| formula | case | theory | remark | result |
|---|---|---|---|---|
| substitutional N impurity (Ge or Si site) at the Si0.75Ge0.25-on-Si(110) interface | 1.19×10¹⁴ atoms/cm² | r2SCAN meta-GGA | another sort of site lies lower; the alloy is an ordered stand-in | total energy with the impurity replacing Si in the interior of Si minus that with it at the main interface site 0.17 eV; E(interstitial in Si interior) − E(main interface site) -0.11 eV; energy on the substitutional site in the fifth atomic layer of Si relative to the main interface site 0.37 eV; site energy when replacing a host atom in the third silicon atomic layer, with the main interface site taken as zero 0.35 eV; E(Si site, 1st atomic layer of Si) − E(main interface site) 0.30 eV; relative energy when substituting for Ge in the first Si0.75Ge0.25 atomic layer (main interface site = 0) 0.00 eV |
| N in place of Si at the interface of GaP on Si(001) | 1.69×10¹⁴ per cm² | HSE06 hybrid DFT | another sort of site lies lower | total energy with the impurity replacing Si in the interior of Si minus that with it at the main interface site 0.55 eV; solute energy relative to the main interface site (Si site, second atomic layer on the Si side) 0.00 eV; energy of an interstitial at the interface relative to the main interface site -0.29 eV |
| substitutional Al at the SiO2/Si(111) interface, Si site, graded interface model | 1.95×10¹⁴ atoms/cm² | r2SCAN meta-GGA | a nearly equal site gives another shift; energies inside the insulator are largely the cost of charging the slab; a lone dopant may differ; an idealized interface; this method failed its lab check | total energy with the impurity replacing Si in the interior of Si minus that with it at the main interface site 0.98 eV; energy change on moving the solute from the main interface site to a substitutional site in the 6th Si atomic layer 0.98 eV; site energy when replacing a host atom in the third silicon atomic layer, with the main interface site taken as zero 0.96 eV; E(Si site, 1st atomic layer of Si) − E(main interface site) 0.00 eV; E(X_Si, interface) − E(X, main interface site) 0.28 eV; energy difference ΔE (Si site in the bulk-like region of SiO2 minus main interfacial site) 1.89 eV |
| B_Ge or B_Si substitutional defect at the C49-TiSi2(010)/Si0.5Ge0.5(001) interface | 1.62×10¹⁴ atoms/cm² | r2SCAN meta-GGA | another sort of site lies lower; an idealized interface; this method failed its lab check | energy difference ΔE (Ge site in the bulk-like region of Si0.5Ge0.5 minus main interfacial site) 0.41 eV; energy difference ΔE (Si site in the bulk-like region of Si0.5Ge0.5 minus main interfacial site) 0.37 eV; relative energy (Si-site substitution in the 6th Si0.5Ge0.5 atomic layer vs. main interfacial site) 0.26 eV; energy difference (Ge site in the 3rd atomic plane of Si0.5Ge0.5 minus main interface site) 0.07 eV; energy difference (Si site in the 3rd atomic plane of Si0.5Ge0.5 minus main interface site) 0.00 eV; energy at the Si site in the second atomic layer of Si0.5Ge0.5 relative to the main interface site 0.05 eV |